chalcopyrite ZnSiAs2 (#122)
functional: r2SCAN+rVV10
cell volume: 339.8 Å³
number of formula units Z: 4

Pb4CdSeTe4 (#160)
functional: GFN1-xTB (tight binding)
cell volume (hexagonal axes): 873.6 Å³
number of atoms in the cell: 30

CsCl-type NiGa
functional: GAM
cell volume: 24.65 Å³
number of atoms in the cell: 2
volume per atom: 12.32 Å³

Cd5SeTe4 (#119)
functional: Stillinger-Weber (force field)
cell volume: 653.2 Å³
number of formula units Z: 2
volume per atom: 32.66 Å³